When CaBe2Ge2-type PrNi2As2 is calculated with r2SCAN, the elastic constant (C11) is 197 GPa, the elastic constant (C12) is 85.8 GPa, the elastic constant (C13) is 94.8 GPa, the elastic constant (C33) is 204 GPa, the elastic constant (C44) is 72.3 GPa and the elastic constant (C66) is 48.3 GPa.